Ti2AlC MAX phase in #194 by DFT-PBEsol (remark: the same as without the splitting, since it is a metal in PBEsol) → highest phonon frequency as q → 0 including the nonanalytic term 665 cm-1
Nb2CAs MAX phase in #194 by r2SCAN+D3 (remark: the same as without the splitting, since it is a metal in r²SCAN+D3) → highest phonon frequency as q → 0 including the nonanalytic term 611 cm-1
chalcopyrite CuInS2 in I-42d by r2SCAN, harmonic → highest phonon frequency as q → 0 including the nonanalytic term 339 cm-1